Simulation summary

Crystal	Space group	Case	Functional	Remark	Energy of formation [eV]
In5GaP5As	Pmm2	neutral indium-site vacancy (site 5 of 5), relative to the pure elements, supercell of 24 atoms	r2SCAN+rVV10	doubtful: it includes the strain energy of another functional's geometry	4.00